DFT results

BaRhIn₄ (Pmma, #51); r2SCAN with the coupling to phonons; Sommerfeld coefficient γ (r2SCAN, SOC-corrected where applicable) 4.98 mJ/(mol K²)
LiBe (Fd3̄m, #227), spin-orbit: if heavy; r2SCAN with the coupling to phonons; Sommerfeld coefficient γ (r2SCAN, SOC-corrected where applicable) 2.25 mJ/(mol K²)
Sc₆S₅ (C2/m, #12); r2SCAN with the coupling to phonons; Sommerfeld coefficient γ (r2SCAN, SOC-corrected where applicable) 16.70 mJ/(mol K²)
PdGe₂ (Pnnm, #58); r2SCAN with the coupling to phonons; Sommerfeld coefficient γ (r2SCAN, SOC-corrected where applicable) 3.50 mJ/(mol K²)
C14 Laves phase ScTc2 (P63/mmc), spin-orbit: if heavy; r2SCAN with the coupling to phonons; Sommerfeld coefficient γ (r2SCAN, SOC-corrected where applicable) 20.54 mJ/(mol K²)
Sr₂CuGa (Amm2, #38), spin-orbit: if heavy; r2SCAN with the coupling to phonons; Sommerfeld coefficient γ (r2SCAN, SOC-corrected where applicable) 9.00 mJ/(mol K²)
Zr₄RhN₂ (I4/mmm, #139), spin-orbit: if heavy; r2SCAN with the coupling to phonons; Sommerfeld coefficient γ (r2SCAN, SOC-corrected where applicable) 18.45 mJ/(mol K²)
mitrofanovite Pt₃Te₄; Eliashberg theory (on r2SCAN's linear response, with PBEsol's spin-orbit correction); Sommerfeld coefficient γ (r2SCAN, SOC-corrected where applicable) 7.08 mJ/(mol K²); r2SCAN superconducting critical temperature from the anisotropic Eliashberg equations with any spin–orbit coupling (SOC) correction applied 0.0 K; total EPC strength 0.31; superconducting critical temperature Tc from the isotropic Eliashberg equations 0.0 K; λ × mean-squared phonon energy from r2SCAN (SOC correction included, if any) 51 meV²; ω_log (r2SCAN, with any SOC correction) 10.0 meV
InMoN₂ (P3m1, #156), spin-orbit: if heavy; r2SCAN with the coupling to phonons; Sommerfeld coefficient γ (r2SCAN, SOC-corrected where applicable) 6.65 mJ/(mol K²)